Computed values

According to r2SCAN, Al1 Au3 Ba1 Ga1 [Cmcm] has a convex hull distance ΔE_hull of 112 meV per atom, a cohesion energy of 3.66 eV per atom, a D(E_F) of 0.42 per eV per atom, a bare Sommerfeld coefficient of 5.88 mJ/(mol K²), a mass density of 9.24 g/cm³ and a SOC-corrected formation energy of -0.550 eV per atom.
At the r2SCAN level, yttrium (Y) [R3̄m] shows a convex hull distance ΔE_hull of 17 meV per atom, a cohesion energy of 4.10 eV per atom, a D(E_F) of 1.19 per eV per atom, a bare Sommerfeld coefficient of 2.80 mJ/(mol K²) and a mass density of 4.40 g/cm³. Measurements on Y (P63/mmc) find a cohesive energy of 425 kJ/mol (heat of sublimation) and a Sommerfeld coefficient of 8.37 mJ/(mol K²). Measurements on Y (hcp, P63/mmc) find a density of 4.47 g/cm³ (293 K).
At the r2SCAN level, Fe1 Ir1 P1 [F4̄3m] shows a convex hull distance ΔE_hull of 204 meV per atom, a cohesion energy of 5.36 eV per atom, a D(E_F) of 0.56 per eV per atom, a bare Sommerfeld coefficient of 3.96 mJ/(mol K²), a mass density of 11.57 g/cm³ and a SOC-corrected formation energy of -0.287 eV per atom.
According to r2SCAN, Ni4PdIn [F-43m] has a convex hull distance ΔE_hull of 128 meV per atom, a cohesion energy of 4.25 eV per atom, a D(E_F) of 0.74 per eV per atom, a bare Sommerfeld coefficient of 10.44 mJ/(mol K²) and a mass density of 9.96 g/cm³.